DFT results

formula	symmetry	system	functional	remark	result
Li2MgBr4	Cmmm	Li on Mg's site	r²SCAN with HSE06 band edges	further charges may be stable	E(0/-1) - E_VBM 1.50 eV; E_CBM - E(0/-1) 4.31 eV
Ba2MgBiSb	Cmc21, orthorhombic	substitutional Al impurity at the Mg site (Al_Mg)	DFT-HSE06	-	E(+1/0) - E_VBM 1.18 eV; E_CBM - E(+1/0) 0.02 eV
magnesium diselenite	Pbcn, orthorhombic	substitutional Cu impurity at the Mg site (Cu_Mg)	r²SCAN with HSE06 band edges	further charges may be stable	E(+1/0) - E_VBM 0.66 eV; E_CBM - E(+1/0) 3.73 eV; E(0/-1) - E_VBM 2.71 eV; E_CBM - E(0/-1) 1.68 eV
orthorhombic-I hafnium oxide	Pbca, orthorhombic	missing O atom (v_O), on the 8c site with fractional coordinates (0.0, 0.02, 0.74)	DFT-HSE06	further charges may be stable	E(-1/-2) - E_VBM 5.77 eV; E_CBM - E(-1/-2) 0.20 eV
Al2O3 glass	-	C at an interstitial site (C_i), averaged over sites	DFT-HSE06	this method failed its lab check; a learned potential made the glass	E(0/-1) - E_VBM 3.94 eV; E_CBM - E(0/-1) 1.52 eV; E(-1/-2) - E_VBM 4.27 eV; E_CBM - E(-1/-2) 1.20 eV; E(-2/-3) - E_VBM 4.54 eV; E_CBM - E(-2/-3) 0.92 eV
Pb3GeO5	P21, monoclinic	H at an interstitial site (H_i)	DD-RSH-CAM	-	E(+1/-1) - E_VBM 3.34 eV; E_CBM - E(+1/-1) 0.62 eV
magnesium boron nitride	P4/mmm, tetragonal	missing N atom (v_N), on the 1c site with fractional coordinates (0.5, 0.5, 0)	r²SCAN with HSE06 band edges	further charges may be stable	E(+3/+2) - E_VBM 0.14 eV; E_CBM - E(+3/+2) 1.12 eV; E(+2/+1) - E_VBM 0.87 eV; E_CBM - E(+2/+1) 0.39 eV; E(+1/0) - E_VBM 1.24 eV; E_CBM - E(+1/0) 0.02 eV
CaWO4	I41/a	N on O's site	r²SCAN with HSE06 band edges	-	E(+3/+2) - E_VBM 0.83 eV; E_CBM - E(+3/+2) 4.86 eV; E(+2/+1) - E_VBM 1.52 eV; E_CBM - E(+2/+1) 4.16 eV; E(+1/0) - E_VBM 1.72 eV; E_CBM - E(+1/0) 3.96 eV
dysprosium iodate	P21/c, monoclinic	substitutional Ca impurity at the Dy site (Ca_Dy)	r²SCAN with HSE06 band edges	4f levels left out	E(0/-1) - E_VBM 1.25 eV; E_CBM - E(0/-1) 3.65 eV
CaZnOS	P63mc	F on S's site	r²SCAN with HSE06 band edges	further charges may be stable	E(+1/-1) - E_VBM 2.50 eV; E_CBM - E(+1/-1) 1.55 eV
Cu2CdSiTe2Se2	Fmm2, orthorhombic	substitutional Gd impurity at the Cd site (Gd_Cd)	DFT-HSE06	4f levels left out	E(+1/0) - E_VBM 1.17 eV; E_CBM - E(+1/0) 0.01 eV
barium zirconate	I4/mcm, tetragonal	Ba antisite on the Zr site (Ba_Zr)	DFT-HSE06	-	E(0/-2) - E_VBM 1.49 eV; E_CBM - E(0/-2) 3.21 eV
Ag2GaAlS4	I-4, tetragonal	missing S atom (v_S)	DFT-HSE06	-	E(+2/0) - E_VBM 0.96 eV; E_CBM - E(+2/0) 1.75 eV; E(0/-1) - E_VBM 2.21 eV; E_CBM - E(0/-1) 0.49 eV
BaMgTe2	Pnma, orthorhombic	substitutional La impurity at the Ba site (La_Ba)	r²SCAN+rVV10 with HSE06 band edges	-	E(+1/0) - E_VBM 1.93 eV; E_CBM - E(+1/0) 0.02 eV
MgAl2SiN4	I-42m, tetragonal	substitutional Gd impurity at the Mg site (Gd_Mg)	DFT-HSE06	4f levels left out	E(+1/0) - E_VBM 4.40 eV; E_CBM - E(+1/0) 0.08 eV
MgSeO3	Pnma	F on O's site, site 8d at 0.18 0.08 0.36	DFT-HSE06	-	E(+1/0) - E_VBM 2.44 eV; E_CBM - E(+1/0) 3.18 eV; E(0/-1) - E_VBM 3.66 eV; E_CBM - E(0/-1) 1.95 eV